WC predicts that YScAl4 in F-43m has a volume of the unit cell (24 atoms) of 451.0 Å³.
DFT-PBEsol gives Cu1 P2 Zr1 in #129 a cell volume (8 atoms) of 117.0 Å³.
vdW-DF3-opt2 predicts that Ca2 Cd1 Se3 in #71 has a unit cell volume (Z = 2) of 316.2 Å³.
DFT (LDA) gives Al2 Se1 Te1 in #160 a cell volume (hexagonal axes) of 322.8 Å³ and a number of formula units Z of 3.
Stillinger-Weber (force field) predicts that HgZnSSe in R3m has a unit-cell volume (hexagonal axes) of 285.2 Å³ and a number of formula units Z of 3.
r2SCAN+rVV10 gives KMg4As3 in R-3m a conventional cell volume (hexagonal axes, 24 atoms) of 594.7 Å³.
DFT-HSE06 predicts that Bi1 F6 Lu1 in #149 has a volume of the unit cell of 204.3 Å³ and a number of formula units Z of 1.
r2SCAN+rVV10 predicts that Bi1 Ca1 I6 Rb1 in #149 has a unit cell volume of 420.9 Å³ and a number of formula units Z of 1.
r2SCAN+rVV10 gives 2H-WTe2 in P63/mmc a cell volume (Z = 2) of 154.2 Å³.
MACE-MPA-0 (machine-learned potential) predicts that Ru3 Ta1 in #194 has a unit cell volume of 119.2 Å³ and a number of formula units Z of 2.
r2SCAN+rVV10 gives Ag1 O2 Sr1 in #63 a unit-cell volume of 249.8 Å³ and a number of formula units Z of 4.
PET-OMAD-S (machine-learned potential) gives Heusler TiAlRu2 a unit cell volume (16 atoms) of 218.0 Å³.
PET-OMAD-S (machine-learned potential) predicts that cadmoselite (CdSe) has a cell volume of 112.6 Å³, a number of formula units Z of 2 and a volume per atom of 28.16 Å³.
DFT-r2SCAN predicts that Cd1 Cs4 Ge2 O7 in #2 has a unit cell volume (Z = 1) of 321.0 Å³ and a volume per atom of 22.93 Å³.
r2SCAN+rVV10 predicts that Cl6 Cu1 K2 Yb1 in #225 has a unit-cell volume (40 atoms) of 1029 Å³ and a volume per atom of 25.72 Å³.
DFT-PBEsol gives anti-Ruddlesden-Popper Ca4Sb2O a unit cell volume (Z = 2) of 348.8 Å³.